Calculated properties

1. AuSb$_{9}$ [R3m]: r2SCAN formation energy 0.04 eV/atom
2. PtAlGe [F$\bar{4}$3m], wavelength: 633, thickness: 10: PBEsol, for the best-conducting or the mean polarisation energy of the lowest plasmon for the best-conducting or the mean polarisation 17.31 eV
3. Cd$_{4}$PdS$_{4}$ [P$\bar{4}$3m]: r2SCAN magnetic moment 0.00 μB/atom
4. Ti$_{2}$Cu$_{2}$Sn [P4/mbm]: r2SCAN bulk modulus 133 GPa